Computed values

With HSE06 hybrid DFT, we obtain for monoclinic manganese pyrovanadate (Mn₂V₂O₇) [C2/m, No. 12] a total magnetic moment of 10.00 μB per formula unit. Calculations on tetragonal GaRh₄NiFe₆ [P4/mmm, No. 123] with r2SCAN meta-GGA yield a total spin moment of 22.11 μB/formula unit. With r2SCAN meta-GGA, we obtain for orthorhombic Ni₆CrW [Pmm2, No. 25] a magnetic moment per formula unit of 0.00 μB. Calculations on triclinic TaGa₂Se₅ [P-1, No. 2] with r2SCAN+rVV10 yield a total magnetic moment of 0.00 μB/formula unit. With r2SCAN+U+rVV10, we obtain for rhombohedral Co₂PbRbCl₈ [R-3, No. 148] a total magnetic moment of 6.69 μB/formula unit. With r2SCAN-L, we obtain for cubic SnCo [Pm-3m, No. 221] (remark: another spin order may be lower) a net magnetic moment of 0.92 μB/formula unit. Calculations on orthorhombic CuNb₅P₃ [Amm2, No. 38] with r2SCAN meta-GGA yield a net magnetic moment of 0.00 μB/formula unit. Calculations on tetragonal NiCo₂Nb [P4/mmm, No. 123] with r2SCAN+rVV10 yield a total spin moment of 0.87 μB per formula unit. Calculations on orthorhombic Pd₄Tm₃Ge₄ [Immm, No. 71] with r2SCAN meta-GGA (remark: 4f moments left out) yield a total magnetic moment of 0.00 μB per formula unit. Calculations on hexagonal mercuric fluoride (HgF₂) [P-62m, No. 189] with r2SCAN+rVV10 yield a magnetic moment per formula unit of 0.00 μB. Calculations on CuCdZn2O4 [Pm] with DFT (PBE) (remark: another spin order may be lower) yield a net moment m per formula unit of 1.00 μ_B. Calculations on hexagonal VTaGeC [P6₃mc, No. 186] with r2SCAN meta-GGA yield a net moment of 0.00 μB/formula unit. Calculations on BaAl4S7 [Pmn21] with r2SCAN meta-GGA yield a net magnetic moment of 0.00 μB per formula unit. Calculations on cubic SnTh [Fm-3m, No. 225] with r2SCAN+rVV10 yield a magnetic moment of 0.00 μB per formula unit. Calculations on cubic AlLa₃ [Pm-3n, No. 223] with r2SCAN meta-GGA yield a magnetic moment of 1.11 μB per formula unit. Calculations on monoclinic lanthanum niobate with DFT (PBEsol) yield a total spin moment of 0.00 μB per formula unit. Calculations on monoclinic Ni₃PtFe₂Mn₂ [C2/m, No. 12] with SOGGA yield a total spin moment per formula unit of 0.00 μB. Calculations on monoclinic LaTeI [P2₁/c, No. 14] with r2SCAN+D4 yield a magnetic moment per formula unit of 0.00 μB. Calculations on Pd3Co [P63/mmc] with rMS-RPBEl yield a total magnetic moment of 3.21 μB per formula unit. Calculations on Ga5Rh3GeO14 [R3] with r2SCAN meta-GGA yield a net moment per formula unit of 0.00 μB. With r2SCAN meta-GGA, we obtain for tetragonal dimanganese nitride (Mn₂N) [P4₂/mnm, No. 136] a net magnetic moment of 0.00 μB/formula unit. With r2SCAN+rVV10, we obtain for tetragonal GaBe₂CuS₄ [I-42m, No. 121] a net moment m per formula unit of 0.00 μ_B. With DFT (PBEsol), we obtain for cubic CoFeMnV [F-43m, No. 216] (remark: doubtful) a total spin moment per formula unit of 4.77 μB. With r2SCAN meta-GGA, we obtain for rhombohedral Co₄Mn₂GeSi [R-3m, No. 166] a magnetic moment per formula unit of 10.0 μB.